Simulation summary

K4Ce3PmS8 (space group R-3m, No. 166)
functional: r²SCAN+rVV10
Ce site magnetic moment without the 4f moments on Pm: 0.99 μB